Calculated properties

| Crystal | Space group | Case | Theory | Remark | Result |
|---|---|---|---|---|---|
| Ba₃As₁₄ | P2₁/c, No. 14 | Te_As center, 4e (0.39, 0.56, 0.82) | r²SCAN+rVV10 with HSE06 band edges | - | emission FWHM at 300 K for hole capture in charge state 0 0.28 eV |
| Y₂(CN₂)₃ | R3̄c, No. 167 | Zr_Y center | r²SCAN with HSE06 band edges | - | emission FWHM at 300 K for hole capture in charge state 0 0.63 eV |
| double perovskite Ba₂MgWO₆ | - | La_Ba center | r²SCAN with HSE06 band edges | further charges may be stable | emission FWHM at 300 K for hole capture in charge state 0 0.66 eV |
| RbIn₅S₈ | C2/m, No. 12 | In_S center, site multiplicity 4, Wyckoff letter i, coordinates 0.26, 0, 0.35 | r²SCAN with HSE06 band edges | further charges may be stable | emission FWHM at 300 K for hole capture in charge state +1 0.39 eV |